r2SCAN with HSE06 band edges gives Cr replacing Na in B1 Na2 O3 Rb1 (Pmmn, orthorhombic) a ZPL energy for electron capture by the +2 charge state of 3.30 eV, a dFC (electron capture, initial charge state +2) of 1.48 eV, a mean phonon energy ħω for electron capture at q = +2 of 77 meV, a lower bound on the electron–phonon coupling strength (Huang–Rhys S) for electron capture at defect charge +2 of 19.2, a classical barrier for nonradiative electron capture in the +2 charge state of 0.56 eV and a free-to-bound emission peak (radiative electron capture, initial q = +2) of 1.82 eV.
HSE06 hybrid DFT predicts that Ce1 Hf7 O16 (P1, triclinic) has a computed electronic band gap of 3.85 eV.